crystal & symmetry & case & theory & remark & result \\
\hline
monoclinic Ga$_{2}$O$_{3}$ & - & Pd interstitial, in the growth that favours it most & r2SCAN with HSE06 band edges & further charges may be stable & defect formation energy ΔH$_{D}$,q (q = +4, E$_{F}$ = E$_{V}$) -2.84 eV; defect formation energy ΔH$_{D}$,q (q = +2, E$_{F}$ = E$_{V}$) -0.33 eV; defect formation energy ΔH$_{D}$,q (q = +1, E$_{F}$ = E$_{V}$) 1.75 eV; defect formation energy ΔH$_{D}$,q (q = 0, E$_{F}$ = E$_{V}$) 4.44 eV \\
Sb$_{4}$Se$_{3}$S$_{3}$ & #11 & missing S atom, site 2e at 0.06 0.25 0.88, in the growth that favours it most & r2SCAN+rVV10 with HSE06 band edges & further charges may be stable & defect formation energy ΔH$_{D}$,q (q = +2, E$_{F}$ = E$_{V}$) -0.90 eV; defect formation energy ΔH$_{D}$,q (q = +1, E$_{F}$ = E$_{V}$) 0.23 eV; defect formation energy ΔH$_{D}$,q (q = 0, E$_{F}$ = E$_{V}$) 1.28 eV; defect formation energy ΔH$_{D}$,q (q = -1, E$_{F}$ = E$_{V}$) 2.37 eV; defect formation energy ΔH$_{D}$,q (q = -2, E$_{F}$ = E$_{V}$) 3.43 eV \\
BaTeS3 & Pnma & Dy on Te's site, in the growth that favours it most & r2SCAN+rVV10 with HSE06 band edges & further charges may be stable & defect formation energy ΔH$_{D}$,q (q = +3, E$_{F}$ = E$_{V}$) 0.46 eV; defect formation energy ΔH$_{D}$,q (q = +1, E$_{F}$ = E$_{V}$) 0.93 eV; defect formation energy ΔH$_{D}$,q (q = -1, E$_{F}$ = E$_{V}$) 2.88 eV \\
ZnLa$_{2}$BaS$_{5}$ & #140 & missing S atom, site 4c at 0 0 0, in the growth that favours it most & r2SCAN with HSE06 band edges & further charges may be stable & defect formation energy ΔH$_{D}$,q (q = +2, E$_{F}$ = E$_{V}$) -2.64 eV; defect formation energy ΔH$_{D}$,q (q = +1, E$_{F}$ = E$_{V}$) -0.48 eV \\
VAlO$_{4}$ & #12 & missing Al atom, in the growth that favours it most & r2SCAN with HSE06 band edges & further charges may be stable & defect formation energy ΔH$_{D}$,q (q = +3, E$_{F}$ = E$_{V}$) 1.75 eV; defect formation energy ΔH$_{D}$,q (q = +2, E$_{F}$ = E$_{V}$) 2.54 eV; defect formation energy ΔH$_{D}$,q (q = +1, E$_{F}$ = E$_{V}$) 4.08 eV; defect formation energy ΔH$_{D}$,q (q = 0, E$_{F}$ = E$_{V}$) 5.92 eV; defect formation energy ΔH$_{D}$,q (q = -1, E$_{F}$ = E$_{V}$) 7.71 eV; defect formation energy ΔH$_{D}$,q (q = -3, E$_{F}$ = E$_{V}$) 10.74 eV \\
Aurivillius-phase Ta$_{2}$Bi$_{2}$SrO$_{9}$ & #36 & Li replacing Sr, in the growth that favours it most & r2SCAN with HSE06 band edges & - & defect formation energy ΔH$_{D}$,q (q = +1, E$_{F}$ = E$_{V}$) 1.45 eV; defect formation energy ΔH$_{D}$,q (q = 0, E$_{F}$ = E$_{V}$) 1.85 eV; defect formation energy ΔH$_{D}$,q (q = -1, E$_{F}$ = E$_{V}$) 2.69 eV \\
FeAsS & P21/c & P on S's site, in the growth that favours it most & r2SCAN with HSE06 band edges & - & defect formation energy ΔH$_{D}$,q (q = 0, E$_{F}$ = E$_{V}$) 0.44 eV; defect formation energy ΔH$_{D}$,q (q = -1, E$_{F}$ = E$_{V}$) 0.99 eV \\
tetradymite-type Bi$_{2}$Te$_{2}$Se & - & Pb replacing Bi, in the growth that favours it most & r2SCAN+rVV10 with HSE06 band edges & - & defect formation energy ΔH$_{D}$,q (q = 0, E$_{F}$ = E$_{V}$) 0.55 eV; defect formation energy ΔH$_{D}$,q (q = -1, E$_{F}$ = E$_{V}$) 0.55 eV \\